Calculations on AsTe2 [No. 12] with DFT (PBEsol) yield a volume of the unit cell (12 atoms) of 329.5 Å³.

Calculations on CaYIr4 [No. 216] with rVV10 yield a volume of the conventional unit cell (24 atoms) of 448.3 Å³.

Calculations on Cs4PtCl2 [No. 139] with r2SCAN+rVV10 yield a conventional cell volume (14 atoms) of 541.0 Å³ and a volume per atom of 38.64 Å³.

With r2SCAN+D4, we obtain for zinc-blende GaAs [F-43m] a cell volume V (Z = 4) of 179.8 Å³ and a volume per atom of 22.48 Å³.

Calculations on WPd2NiSi2 [No. 156] with PET-OMat-S (machine-learned potential) yield a unit-cell volume (Z = 1) of 82.24 Å³ and a volume per atom of 13.71 Å³.

Calculations on Y4SbS3 [Cmmm] with MS-B86bl yield a unit cell volume (Z = 2) of 374.7 Å³.

Calculations on GdCr2GeAs [No. 107] with DFT (r2SCAN) yield a unit-cell volume of 180.9 Å³, a number of atoms in the cell of 10 and a volume per atom of 18.09 Å³.

With rev-vdW-DF2, we obtain for Pd3NiTe4 [No. 160] a cell volume V (hexagonal axes) of 530.0 Å³ and a number of formula units Z of 3.

With HSE12, we obtain for BeZnSn2As4 [No. 82] a cell volume of 378.0 Å³ and a number of atoms in the cell of 16.

With r2SCAN+D3(BJ), we obtain for CCl3F3Si [C2/m] a cell volume of 662.7 Å³ and a number of formula units Z of 4.

With DFT (PBEsol), we obtain for Li27Cr4N16 [No. 217] a cell volume (94 atoms) of 862.0 Å³ and a volume per atom of 9.170 Å³.

Calculations on TbNi2B2C [No. 139] with DFT (r2SCAN) yield a cell volume (12 atoms) of 129.2 Å³.

With rev-vdW-DF2, we obtain for CuAu-ordered InGaP2 [No. 115] a volume of the unit cell (4 atoms) of 94.02 Å³.

With DFT (PBE), we obtain for CoNi4Al5 [P4/m] a cell volume V of 120.2 Å³, a number of formula units Z of 1 and a volume per atom of 12.02 Å³.

With DFT (PBEsol), we obtain for Be [No. 194] a cell volume of 15.66 Å³ and a number of atoms in the cell of 2.

Calculations on Na6Ga2As3P [No. 8] with DFT (r2SCAN) yield a unit-cell volume (24 atoms) of 573.4 Å³ and a volume per atom of 23.89 Å³.

With HSEsol, we obtain for PbIn32Sn8S31 [No. 146] a cell volume (hexagonal axes) of 5739 Å³ and a number of formula units Z of 3.

With PBE+D3(BJ), we obtain for BiSbSe3 [R3m] a conventional cell volume (hexagonal axes, 15 atoms) of 407.9 Å³ and a volume per atom of 27.20 Å³.

With HISS, we obtain for BeZnSe2 [No. 166] a conventional cell volume (hexagonal axes) of 199.6 Å³ and a number of atoms in the cell of 12.

Calculations on Ta2CrRu [No. 123] with optB88-vdW yield a unit cell volume (4 atoms) of 61.29 Å³.

With DFT (PBEsol), we obtain for AuNi2SbO4 [No. 10] a volume of the conventional unit cell of 100.1 Å³ and a number of formula units Z of 1.

Calculations on In3Ga3AsP4Sb [Pm] with PET-OMat-S (machine-learned potential) yield a volume of the unit cell of 306.5 Å³, a number of formula units Z of 1 and a volume per atom of 25.54 Å³.

With r2SCAN+rVV10, we obtain for NiTe [R-3m] a unit-cell volume (hexagonal axes) of 251.9 Å³, a number of formula units Z of 6 and a volume per atom of 20.99 Å³.

With HSEsol, we obtain for NbGa [Cmcm] a cell volume (8 atoms) of 128.2 Å³.

With hybrid DFT (HSE06), we obtain for LaLuAg2Cu2Zn6 [Imm2] a cell volume of 428.5 Å³, a number of formula units Z of 2 and a volume per atom of 17.86 Å³.

With vdW-DF2, we obtain for BaRuP [P4/nmm] a cell volume V (6 atoms) of 172.9 Å³.

Calculations on Ga2Se2Te [No. 109] with PET-MAD-S 1.6 (machine-learned potential) yield a unit cell volume (Z = 4) of 579.6 Å³.

With DFT (r2SCAN), we obtain for Cu2PbSe2Te [Imm2] a cell volume of 311.7 Å³ and a number of atoms in the cell of 12.

With r2SCAN+rVV10, we obtain for LiReO2F4 [No. 113] a unit cell volume of 189.3 Å³, a number of formula units Z of 2 and a volume per atom of 11.83 Å³.

With PET-OMat-S+D3(BJ) (machine-learned potential), we obtain for W2MoS5Se [Cm] a cell volume of 323.2 Å³ and a number of formula units Z of 2.

With DFT (PBEsol), we obtain for Na2ZnPH [P21/m] a unit cell volume of 167.8 Å³ and a number of formula units Z of 2.

Calculations on RbSnAlF6 [No. 1] with DFT (r2SCAN) yield a volume of the unit cell (9 atoms) of 140.8 Å³.